Computed values

crystal, symmetry, functional, net moment [μB per formula unit]
SiS, P21/c, HSE06+D3, 0.00